DFT results

AlInGa2PSb3 (space group P1), ordered, space group P1, 83% unlike pairs; DFT (LDA); formation energy -0.2 eV per atom
Sc2InY3N6 (space group P-3m1); DFT-PBEsol; elastic constant C13 94.60 GPa; elastic constant C33 353.9 GPa; elastic constant C44 106.7 GPa; Poisson's ratio (Hill average) 0.235; longitudinal speed of sound in a polycrystal 7.580 km/s; transverse speed of sound in a polycrystal 4.459 km/s
Nd2Te5 (space group Cmcm); r2SCAN+rVV10; mean Bader basin volume (Nd) 20.5 Å³; mean Bader basin volume (Te) 35.3 Å³
K2Mg(NH2)4 (space group P2_1/c), negative charge carriers (e⁻); r2SCAN + spin-orbit coupling; Seebeck coefficient at 600 K (doping 1e+18 per cm³) -486 μV/K; Seebeck coefficient at 600 K (doping 1e+19 per cm³) -291 μV/K; Seebeck coefficient at 600 K (doping 1e+20 per cm³) -120 μV/K
Be2SbN3 (space group Cmc2_1); DFT (r2SCAN); lattice constant a 9.116 Å; lattice constant b 5.200 Å; lattice constant c 4.916 Å; density 5.182 g/cm³; mean distance to the nearest neighbour 1.799 Å; mean distance from Sb to its 4 nearest neighbours 2.001 Å
V2WC3 (space group P63/mmc), partner: Ru(0001), face: (0 0 1); r2SCAN+rVV10; work of adhesion to Ru(0001) by r2SCAN+rVV10 6.36 J/m²
NaVI4 (space group P-1); r2SCAN+U+rVV10; electron effective mass 4.20 electron masses
Fe2WO6 (space group Pnnm); hybrid DFT (HSE06); sizes of the largest moments within atomic spheres (Fe) 3.97 μB
ZrGeTe3 (001) (space group Pnma); HSE06, as a correction to r2SCAN+rVV10; surface ionisation energy by HSE06 4.87 eV; surface electron affinity by HSE06 4.47 eV
Y2FeSbO7 (space group Imma), 300 K; r2SCAN+U; frequency below which heat is carried (50%) 76 cm-1; frequency below which heat is carried (90%) 304 cm-1
Zr3Ti3SiAs2 (space group P-62m); DFT-PBEsol; bulk modulus 150 GPa
40Ta2O5·26.7SiO2·25.2HfO2·8.1Al2O3 glass; r2SCAN with HSE06's shift (remark: a learned potential made the glass); calculated Tauc gap 4.865 eV; refractive index at 633 nm 1.940